First-principles data

Al2BaO4 (#44)
functional: r2SCAN
unit cell volume (Z = 4): 409.4 Å³

CaCl2-type CaBr2 (Pnnm)
functional: LDA
unit cell volume (Z = 2): 178.9 Å³

Ba3Ge7Pb2 (#12)
functional: r2SCAN
unit cell volume (Z = 2): 660.3 Å³

CMoV (#18)
functional: r2SCAN
unit cell volume (Z = 4): 139.2 Å³

AsGa6P5 (#115)
functional: PBEsol
unit cell volume (12 atoms): 245.8 Å³

AsBaNi (#198)
functional: PBEsol
unit cell volume: 269.4 Å³
number of atoms in the cell: 12

MoNbO8VW (#47)
functional: PBEsol
remark: doubtful
unit cell volume (12 atoms): 129.8 Å³
volume per atom: 10.82 Å³

K16Na16O48Te15Ti (#143)
functional: r2SCAN
unit cell volume (Z = 1): 1691 Å³
volume per atom: 17.61 Å³

Cu6GaO8 (#225)
functional: r2SCANh
unit cell volume: 727.8 Å³
number of formula units Z: 4

InPbPt10 (#47)
functional: PBEsol
unit cell volume (12 atoms): 191.1 Å³

GaNbO12P2S (#9)
functional: r2SCAN
unit cell volume (Z = 4): 921.4 Å³

Ag2MoO4 (Fd-3m)
functional: r2SCAN+U+rVV10
unit cell volume: 790.2 Å³
number of formula units Z: 8

CFe2Ga2Y (#123)
functional: HSE06
unit cell volume (Z = 1): 79.94 Å³

NiPd2Be3 (P4/mmm)
functional: r2SCAN
unit cell volume: 61.92 Å³
number of atoms in the cell: 6
volume per atom: 10.32 Å³

GeSi9Sn2 (#156)
functional: PET-MAD-S 1.6 (machine-learned potential)
unit cell volume: 270.9 Å³
number of atoms in the cell: 12

Au3CuNi2Sn6 (#162)
functional: r2SCAN
unit cell volume (Z = 1): 238.0 Å³
volume per atom: 19.84 Å³